SrNa2Cl4 [Cmcm, no. 63] by r2SCAN+rVV10 -> unit cell volume 678.7 Å³, number of atoms in the cell 28, volume per atom 24.24 Å³
Cu2NiPt [I-4m2, no. 119] by r2SCAN+rVV10 -> volume of the unit cell (8 atoms) 96.87 Å³
Sn4SSeTe2 [R3m, no. 160] by DFT (PBEsol) -> unit cell volume (hexagonal axes) 667.9 Å³, number of formula units Z 3
NaPbSmO4 [P4122] by HSE06 hybrid DFT -> unit cell volume (Z = 4) 451.6 Å³